Electrons in Bi2S3 (R-3m) was studied in r²SCAN + SOC (remark: The undoped crystal's own electrons and holes change the coefficient by 10 μV/K or more up to 10¹⁸ per cm³ at 600 K and up to 10¹⁹ at 900 K, and the second set's often at heavier doping and lower temperature too. Those values hang on the gap, and on giving electrons and holes the same relaxation time. r2SCAN usually makes a gap too narrow. HSE06 gives these bands a gap of 0.61 eV), where its Seebeck coefficient at 600 K (doping 1e+18 per cm³) equals -299 μV/K, its Seebeck coefficient at 600 K (doping 1e+19 per cm³) equals -249 μV/K and its Seebeck coefficient at 600 K (doping 1e+20 per cm³) equals -103 μV/K.
Within PET-OMAD-S (machine-learned potential), Al₇P₂As₄Sb (R3m) is found to have a bulk modulus of 68 GPa.
Pd₃Al₂GaO₆ (C2/m) was studied in DFT-PBEsol, where its bulk modulus equals 198 GPa.
Within DFT-r2SCAN, Sr₃Ga₈ (Immm) is found to have a mean Bader basin volume (Sr) of 20.0 Å³ and a mean Bader basin volume (Ga) of 24.6 Å³.
Within r²SCAN + SOC, mobile electrons in ordered AgGaTe₀.₅S₁.₅ (C2) is found to have a highest power factor over relaxation time (300 K) of 1.6 ×10¹⁰ W/(m K² s), a highest power factor over relaxation time (600 K) of 4.2 ×10¹⁰ W/(m K² s) and a highest power factor over relaxation time (900 K) of 7.6 ×10¹⁰ W/(m K² s).
Within DFT-PBEsol, Ca₃MgB₁₆ (Pm) is found to have a formation energy of -0.29 eV/atom.
Within DFT-r2SCAN, K₃CmSb₂O₆ (P3̄m1) is found to have an electron density of states mass of 1.2 m_e, an effective density of conduction states at 300 K of 3.3e+19 per cm³, a distance to the next conduction band of its spin of 0.14 eV, a hole mass of 3.2 m_e, a hole density of states mass of 3.9 m_e and an effective density of valence states at 300 K of 1.9e+20 per cm³.
A (011̄2)-oriented surface of AlCrF₆ (R3̄) (F termination above 2 F, from the bulk band edges) was studied in r²SCAN+U, where its surface ionization energy equals 9.77 eV.
C₁₈H₁₆Cl₂N₂O₂ (P1̄) was studied in r²SCAN+rVV10, where its energy above hull equals 241 meV/atom, its cohesive energy equals 5.01 eV/atom and its density equals 1.53 g/cm³.
Ta₂RhS₆ (C2/m) was studied in r²SCAN+rVV10, where its interband ε2 (3 eV) equals 7.3 and its interband ε2 (5 eV) equals 8.4.
Within DFT-r2SCAN, ScZrGa4 (Imm2) is found to have a unscreened plasma energy of free electrons of 3.71 eV, a least unscreened plasma energy over polarisations of 2.90 eV, a lowest plasmon of 14.97 eV, a sunlight absorbed by an opaque piece of 44 %, a daylight through a 10 nm film of 20 % and a width of hyperbolic range of 0.00 eV.
W₂CrFe₃ (R3̄m) was studied in DFT-r2SCAN, where its log moment slope with log volume equals 3.10 and its hydrostatic bulk modulus equals 199 GPa.
Al_Si in ordered ZnSiSb₀.₅As₁.₅ (C2) was studied in r²SCAN with HSE06 band edges, where its transition level above valence band (0/-1) equals 0.02 eV and its transition level below conduction band (0/-1) equals 1.36 eV.
Within DFT-r2SCAN, Ni₄ZnGa₃ (P4/mmm) is found to have a plasma frequency of 6.82 eV, a rms Fermi velocity of 6.79 ×10⁵ m/s, a resistivity times mean free path of 7.34 ×10⁻¹⁶ Ω m², a lowest plasma frequency of 6.77 eV, a highest plasma frequency of 6.85 eV and a resistivity times mean free path along best axis of 7.23 ×10⁻¹⁶ Ω m².
Rb₂CuAgH₄ (Fddd) was studied in DFT-r2SCAN, where its field gradient Vzz (Rb) equals 3.31 ×10²¹ V/m², its field gradient's asymmetry (Rb) equals 0.79, its quadrupole coupling size (Rb) equals 10.7 MHz, its highest NQR line (Rb) equals 5.87 MHz, its field gradient Vzz (Cu) equals -4.01 ×10²¹ V/m² and its field gradient's asymmetry (Cu) equals 0.02.
SrNb(PO₄)₂ (C2/m) was studied in r²SCAN shifted to the HSE06 gap, where its calculated onset above band gap equals 0.11 eV, its onset of direct absorption at 10 per μm equals 3.52 eV, its direct absorption at 589 nm equals 0.00 per μm and its efficiency of an ideal solar cell 0.5 μm thick by direct absorption equals 5.0 %.
thortveitite-type Y₂Si₂O₇ was studied in SevenNet-0 (machine-learned potential), where its formation energy equals -3.26 eV/atom.
Within DFT-r2SCAN, cubic Heusler Ni₂MnGa is found to have a magnetic moment of 1.19 μB/atom. Measurements on Ni2MnGa (Fm-3m) find a saturation moment per atom of 1.05 μB.
Within DFT-r2SCAN, Gd2BiO2 (I4/mmm) is found to have a bulk modulus of 73 GPa.
Within DFT (LDA), Cs₂KAuF₆ (Fm3̄m) (remark: doubtful: a missing or small moment may come from starting with too little spin, or none) is found to have a lowest optical phonon at the zone centre (negative if imaginary) of -25.43 cm⁻¹.
Within DFT-r2SCAN, TlMo₆Se₈ (R3̄) is found to have a states at the Fermi level per eV per atom of its element (Tl 6s) of 0.019, a states at the Fermi level per eV per atom of its element (Tl 6p) of 0.16, a states at the Fermi level per eV per atom of its element (Mo 4d) of 0.88 and a states at the Fermi level per eV per atom of its element (Se 4p) of 0.37.
Within r²SCAN + SOC, TiMn₅Co₆ (Immm) is found to have an orbital moments (spins along a, Ti) of -0.009 μB and an orbital moments (spins along b, Ti) of -0.010 μB.
Within DFT-r2SCAN, Tb₃Se₄ (I4̄3d) is found to have an absorption of a small sphere in water (400 to 700 nm) of 4.7 μm²/μm³ and an absorption of a small sphere in water (700 to 1350 nm) of 10 μm²/μm³.
Within r²SCAN+U, La2NiTiO6 (P21/c) (at 600 K) is found to have a frequency below which heat is carried (50%) of 53 cm-1 and a frequency below which heat is carried (90%) of 196 cm-1.
YSc₆Zr (P6̄m2) was studied in DFT-r2SCAN, where its formation energy equals 0.04 eV/atom.
Within r²SCAN+U, La2CoFeO6 (Fm-3m) is found to have an electron effective mass of 1.40 m_e.
Within r²SCAN+rVV10, a (001)-oriented surface of ZrTaSe₄ (P2/m) is found to have a work function of 5.05 eV.
Within r²SCAN shifted to the HSE06 gap, ordered MgSn₀.₅Si₀.₅P₂ (I4̄) is found to have a calculated onset above band gap of 0.48 eV, an onset of direct absorption at 10 per μm of 3.02 eV, a direct absorption at 589 nm of 0.00 per μm and an efficiency of an ideal solar cell 0.5 μm thick by direct absorption of 7.2 %.
ordered PbMgS₀.₅Se₁.₅ (P4mm) was studied in DFT (LDA), where its volume equals 23.5 Å³/atom.
Within r²SCAN+rVV10 with HSE06 band edges, Zn_In in LiMg₂InSe₄ (Pmn2₁) (remark: further charges may be stable) is found to have a transition level above valence band (0/-1) of 0.91 eV and a transition level below conduction band (0/-1) of 2.20 eV.
Sc₂GaP (R3̄m) was studied in DFT-PBEsol, where its resistivity times mean free path, ρλ (mean over directions) equals 15.94 10⁻¹⁶ Ω m², its resistivity times mean free path, ρλ (in the basal plane) equals 13.89 10⁻¹⁶ Ω m², its resistivity times mean free path, ρλ (along c) equals 22.57 10⁻¹⁶ Ω m², its Poisson's ratio (Hill average) equals 0.304, its longitudinal speed of sound in a polycrystal equals 5.564 km/s and its transverse speed of sound in a polycrystal equals 2.952 km/s.
Within DFT-r2SCAN, La₄NiGa₃ (Pmm2) is found to have a calculated band gap of 0.00 eV.